Computed values

crystal & symmetry & system & theory & result \\
\hline
MnIr$_6$Al$_5$ (001) & Cmmm, orthorhombic & terminated by half a plane of Al over 3 Ir & r2SCAN & sphere-integrated magnetic moment of the topmost manganese atoms 3.56 μB \\
Ba2FeO3F & P4/nmm & (001) surface, ending in F over Ba & r2SCAN+U & sphere-integrated magnetic moment of the topmost iron atoms 3.80 μB \\
BaPt2O6 & P-31m & (0001) surface, ending in half a plane of Ba over 3 O & r2SCAN & sphere-integrated magnetic moment of the topmost platinum atoms 0.29 μB \\
manganese aluminum boride (100) & P4/mbm, tetragonal & terminated by Mn over B & r2SCAN & sphere-integrated magnetic moment of the topmost manganese atoms 2.91 μB \\
Gd2Au2Sn & P4/mbm & (100) surface, ending in half a plane of Sn over Au & r2SCAN & sphere-integrated magnetic moment of the topmost gadolinium atoms 7.12 μB \\
NiAs-type chromium(II) selenide (10$\bar{1}$0) & - & terminated by Se over 2 Cr & r2SCAN & sphere-integrated magnetic moment of the topmost chromium atoms 3.67 μB \\